DFT results

We ran PBEsol on fergusonite LaNbO4 (C2/c) and found that its volume of the conventional unit cell (Z = 4) is 325.8 Å³ and its volume per atom is 13.58 Å³.
We ran PBEsol on LiMn4O8 (R-3m, no. 166) and found that its volume of the unit cell (hexagonal axes, 39 atoms) is 413.0 Å³.
When Ta4Nb3C7 (R-3m) is calculated with PET-MAD-S 1.6 (machine-learned potential), the unit cell volume (hexagonal axes, 42 atoms) is 470.5 Å³.
We ran revPBE on AlB2 (P6/mmm, no. 191) and found that its cell volume is 26.07 Å³, its number of atoms in the cell is 3 and its volume per atom is 8.689 Å³.